{"formula": "rhenium monosilicide–silicon (110) interface", "xc": "r2SCAN meta-GGA", "interface energy [J/m²]": 1.27}
{"formula": "X2-yttrium oxyorthosilicate(2 0 -1) surface", "sg": "#15", "xc": "r2SCAN meta-GGA", "surface ionization energy [eV]": 6.56}
{"formula": "monoclinic La2Pd3Ga9", "sg": "#15", "xc": "r2SCAN meta-GGA", "states at the Fermi level [per eV per atom]": 0.36}
{"formula": "tetragonal LaCeAg2O2Te2", "sg": "#99", "xc": "r²SCAN shifted to the HSE06 gap", "refractive index at long wavelengths": 2.54, "electronic permittivity": 6.47, "refractive index at 589 nm": 2.69, "birefringence at long wavelengths": 0.059, "birefringence at 589 nm": 0.073, "onset of direct absorption at 1 per μm [eV]": 2.51}
{"formula": "β-Al1.25In0.5Ga0.25O3/β-Ga2O3 heterojunction on a (−201) β-Al1.25In0.5Ga0.25O3 substrate", "xc": "a dielectric-dependent hybrid with spin–orbit coupling", "remark": "this method failed a lab check: barrier for holes", "hole barrier from the first layer into the second [eV]": 0.054}
{"formula": "monoclinic Zr3RuGa3", "sg": "#12", "xc": "r2SCAN meta-GGA", "mean Bader basin volume (Zr) [Å³]": 16.1, "mean Bader basin volume (Ru) [Å³]": 20.9, "mean Bader basin volume (Ga) [Å³]": 20.0}
{"formula": "hexagonal Cu5In", "sg": "#187", "xc": "PET-MAD-S 1.6 (machine-learned potential)", "volume [Å³/atom]": 13.6}
{"formula": "LiMo2O5(AsO4)", "sg": "Pmmn", "xc": "r2SCAN meta-GGA", "energy above hull [meV/atom]": 19, "cohesive energy [eV/atom]": 5.09, "density [g/cm³]": 3.77}
{"formula": "cubic ordered Sr0.5Ca0.5Sn2", "sg": "#216", "xc": "r2SCAN meta-GGA", "elastic constant (C11) [GPa]": 70.1, "elastic constant (C12) [GPa]": 28.8, "elastic constant (C44) [GPa]": 26.7}
{"formula": "monoclinic Ca2Te3O8", "sg": "#15", "xc": "r2SCAN meta-GGA", "calculated least direct gap with spin-orbit coupling [eV]": 4.09}
{"formula": "monoclinic BaFe4Ti2O11", "sg": "#15", "xc": "r²SCAN+U shifted to the HSE06 gap", "onset of direct absorption at 1 per μm [eV]": 3.26, "calculated onset above band gap [eV]": 0.30, "onset of direct absorption at 10 per μm [eV]": 3.53, "direct absorption at 589 nm [per μm]": 0.00, "efficiency of an ideal solar cell 0.5 μm thick by direct absorption [%]": 2.7}
{"formula": "lithium (100)/platinum manganese (001) interface", "xc": "r²SCAN+rVV10", "work of separation [J/m²]": 3.24, "shortest distance across [Å]": 2.51, "contact potential [eV]": -2.22}
{"formula": "hexagonal CePt4B", "sg": "#191", "xc": "r2SCAN meta-GGA", "nearest neighbours (Pt–B) [Å]": 2.20, "nearest neighbours (Pt–Pt) [Å]": 2.73, "nearest neighbours (Ce–Pt) [Å]": 3.13}
{"formula": "perovskite NdRhO3", "sg": "Pnma", "xc": "r2SCAN meta-GGA", "rms displacement at 298 K (O, a) [Å]": 0.077, "rms displacement at 298 K (O, b) [Å]": 0.079, "rms displacement at 298 K (O, c) [Å]": 0.077}
{"formula": "monoclinic SrLaAlS4", "sg": "#11", "xc": "r²SCAN shifted to the HSE06 gap", "onset of direct absorption at 1 per μm [eV]": 3.50, "calculated onset above band gap [eV]": 0.87, "onset of direct absorption at 10 per μm [eV]": 4.09, "direct absorption at 589 nm [per μm]": 0.00, "efficiency of an ideal solar cell 0.5 μm thick by direct absorption [%]": 1.7}
{"formula": "cubic MgSc2Al", "sg": "#225", "case": "lattice parameters set to MgY2Al values", "xc": "WC", "density of states within about 0.2 eV of the Fermi level [states/eV per atom]": 0.814, "mean Fermi velocity [10⁵ m/s]": 2.952}
{"formula": "orthorhombic SrSn", "sg": "#63", "xc": "r2SCAN meta-GGA", "interband ε2 (0.5 eV)": 7.1, "interband ε2 (0.75 eV)": 7.9, "interband ε2 (1 eV)": 5.8, "interband ε2 (1.25 eV)": 3.9, "interband ε2 (1.5 eV)": 9.3, "interband ε2 (2 eV)": 20}
{"formula": "monoclinic Ba2UNbO6", "sg": "#12", "xc": "HSE06 hybrid DFT", "sizes of the largest moments within atomic spheres (U) [μB]": 1.68, "sizes of the largest moments within atomic spheres (Nb) [μB]": 0.45}
{"formula": "trigonal YCu3(OH)6Cl3", "sg": "#164", "xc": "r2SCAN meta-GGA", "remark": "without LO-TO splitting", "highest zone-center phonon [cm-1]": 3557}
{"formula": "tetragonal Ni9InGa2", "sg": "#123", "xc": "r2SCAN meta-GGA", "quadrupole coupling size (Ga) [MHz]": 0.375, "highest NQR line (Ga) [MHz]": 0.188}
{"formula": "monoclinic Cu2ZnIn2S5", "sg": "#8", "case": "hole carriers", "xc": "HSE06 with spin–orbit coupling", "Seebeck coefficient at 600 K (doping 1e+18 per cm³) [μV/K]": 589, "Seebeck coefficient at 600 K (doping 1e+19 per cm³) [μV/K]": 391, "Seebeck coefficient at 600 K (doping 1e+20 per cm³) [μV/K]": 196, "Seebeck coefficient at 600 K (doping 1e+21 per cm³) [μV/K]": 71}
{"formula": "monoclinic CuNb3O8", "sg": "#14", "case": "mobile electrons", "xc": "HSE06 with spin–orbit coupling", "highest power factor over relaxation time (300 K) [×10¹⁰ W/(m K² s)]": 5.6, "highest power factor over relaxation time (600 K) [×10¹⁰ W/(m K² s)]": 9.8, "highest power factor over relaxation time (900 K) [×10¹⁰ W/(m K² s)]": 11}
{"formula": "orthorhombic TiNbMg", "sg": "#44", "xc": "DFT-LDA", "density of states within about 0.2 eV of the Fermi level [states/eV per atom]": 0.687, "mean Fermi velocity [10⁵ m/s]": 3.521}
{"formula": "tetragonal Ba2ZnAg3Sn4", "sg": "#115", "case": "lattice parameters set to Ba2MgAg3Sn4 values", "xc": "r2SCAN meta-GGA", "density of states within about 0.2 eV of the Fermi level [states/eV per atom]": 0.427}